Simulation summary

crystal & space group & case & method & remark & result \\
\hline
orthorhombic Sc2Se3 & Fddd, #70 & Sc-site Mg, site 16g at 0.12 0.12 0.38 & HSE06 & - & transition level above valence band (0/-1) 0.01 eV; transition level below conduction band (0/-1) 1.44 eV \\
NdTm3S6 & P21/m & at 300 K & r2SCAN & - & median free path (heat carriers) 39 nm; median speed (heat carriers) 2.2 km/s; median lifetime (heat carriers) 18 ps \\
Cu2ZnAs2 & P42/nmc & - & r²SCAN+rVV10 & - & energy of formation 0.02 eV/atom \\
hexagonal Mn3Ru3ZnP4 & P-6m2, #187 & - & r²SCAN+SOC & - & magnetic anisotropy constant -1.00 MJ/m³; magnetic anisotropy energy -0.31 meV per magnetic atom \\
triclinic Cu2ZnSnS3Se & P1, #1 & +2% uniaxial strain along [010] & PET-OMAD-S+D3(BJ) (machine-learned potential) & - & lowest optical phonon at the zone centre (negative if imaginary) 61.82 cm⁻¹ \\
monoclinic PrRuSi2 & P21/m, #11 & - & r2SCAN & - & mean on site force constant (Pr) 125 N/m; mean on site force constant (Ru) 246 N/m; mean on site force constant (Si) 161 N/m \\
trigonal NbW5 & P-3m1, #164 & - & SG4 & - & density of states within about 0.2 eV of the Fermi level 0.371 states/eV per atom \\
monoclinic LiDyO2 & P21/c, #14 & - & r2SCAN & - & electron density of states mass 0.47 m_e; effective density of conduction states at 300 K 8.1e+18 per cm³; distance to the next conduction band 1.28 eV; hole mass 1.7 m_e; hole density of states mass 5.7 m_e; effective density of valence states at 300 K 3.4e+20 per cm³ \\
orthorhombic MgHg2Te3 & Imm2, #44 & at 2 GPa & PBEsol & - & lowest optical phonon at the zone centre (negative if imaginary) 19.12 cm⁻¹ \\
trigonal Mg2SiO4 & P-3m1, #164 & Mg-site Li, site 3f at 0.5 0 0.5 & DD-RSH-CAM & further charges may be stable & transition level above valence band (0/-1) 2.76 eV; transition level below conduction band (0/-1) 6.35 eV \\
tetragonal TiPt5Sb & P4/mmm, #123 & - & r2SCAN & metallic, and in good metals electrons carry most of the heat & bulk over shear modulus 3.36; longitudinal sound speed 4.16 km/s; transverse sound speed 1.92 km/s; mean sound speed 2.16 km/s; Debye temperature 251 K; minimum lattice thermal conductivity 0.67 W/(m K) \\
orthorhombic Cs2KMnAs2 & Ibam, #72 & - & HSE06 & - & calculated gap of one spin 1.92 eV \\
triclinic La6TcBr10 & P-1, #2 & - & r²SCAN+rVV10 & - & mean Bader charge (La) 1.59 e; mean Bader charge (Tc) -2.17 e; mean Bader charge (Br) -0.74 e \\
cubic Ca3Al & Pm-3m, #221 & - & r2SCAN & - & lowest optical phonon at the zone centre (negative if imaginary) 116.0 cm⁻¹ \\
MoP & P-6m2 & +3% biaxial strain in the (11-20) plane, other dimensions held & HSE06 & - & lowest optical phonon at the zone centre (negative if imaginary) 368.5 cm⁻¹ \\
cubic Mg6GeO8 & Fm-3m, #225 & - & r2SCAN & - & energy of formation -2.77 eV/atom \\
rhombohedral IrF3 & R-3c, #167 & (11-20) surface, 4.9 Å film & PBEsol & - & calculated smallest direct gap 0.152 eV \\
La2Cl5 & P21/m & - & r²SCAN+rVV10 & - & highest phonon frequency 261 cm-1; highest longitudinal phonon frequency at gamma 248 cm-1; mean phonon frequency 152 cm-1; Debye temperature of the mean phonon frequency 292 K; widest phonon gap 9 cm-1; zero point energy 28.3 meV/atom \\
tetragonal TiTa3Mn2 & P4/mmm, #123 & - & r2SCAN & - & shear modulus 101 GPa; Young's modulus 260 GPa; Poisson ratio 0.29; density 12.8 g/cm³; hydrostatic bulk modulus 208 GPa; universal anisotropy index 0.32 \\
cubic Na6O(AsO4)Br & F-43m, #216 & - & r2SCAN & - & nearest neighbours (As–O) 1.70 Å; nearest neighbours (Na–O) 2.24 Å; nearest neighbours (Na–Br) 3.38 Å \\
orthorhombic CuPt & Pmma, #51 & - & HSE06 & - & volume 13.6 Å³/atom \\
tetragonal HfTi4Bi4 & I4/m, #87 & - & r²SCAN, for the best-conducting or the mean polarisation & above a zero of ε1 at 1.50 eV that is too damped to count & energy of the lowest plasmon for the best-conducting or the mean polarisation 16.25 eV \\
monoclinic ScAl7N8 & Cm, #8 & one aluminum and one scandium atom with their lattice sites swapped, charge: 0 & r2SCAN & - & energy to exchange two nearby atoms -0.65 eV \\
triclinic Na4GeO4 & P-1, #2 & - & r2SCAN & - & nearest neighbours (Ge–O) 1.75 Å; nearest neighbours (Na–O) 2.27 Å \\
orthorhombic W2O3(PO4)2 & Pnma, #62 & W-site Mo, site 4c at 0.2 0.25 0.6 & r²SCAN with HSE06 band edges & Its formation energy is below zero at every Fermi level, so either the crystal takes up this defect in bulk, or a competing phase that would limit it isn't listed & unpaired electrons (charge 0) 0.00; unpaired electrons (charge -1) 1 \\
cubic CaPd5 & F-43m, #216 & - & mBEEF & - & density of states within about 0.2 eV of the Fermi level 0.645 states/eV per atom \\
hexagonal Sc2MgC & P63/mmc, #194 & - & r2SCAN & - & states at the Fermi level per eV per atom of its element (Sc 3d) 0.47; states at the Fermi level per eV per atom of its element (C 2p) 0.043 \\
monoclinic Ga4SiO8 & C2/m, #12 & - & r2SCAN & - & mean Bader charge (Ga) 1.99 e; mean Bader charge (Si) 3.31 e; mean Bader charge (O) -1.41 e \\
tetragonal EuClF & P4/nmm, #129 & - & r2SCAN & without LO-TO splitting & top optical phonon 314 cm-1 \\
monoclinic Tl2Cu2MnTe4 & C2/m, #12 & - & r²SCAN+rVV10 & - & field gradient Vzz (Mn) 1.98 ×10²¹ V/m²; field gradient's asymmetry (Mn) 0.06; quadrupole coupling size (Mn) 15.8 MHz; highest NQR line (Mn) 4.74 MHz \\
Tl2MgO4 & Fd-3m & - & r2SCAN & - & shear modulus 43 GPa; Young's modulus 116 GPa \\
orthorhombic Y4Sc3Pd4 & Cmc21, #36 & no spin & r2SCAN & - & volume 23.4 Å³/atom \\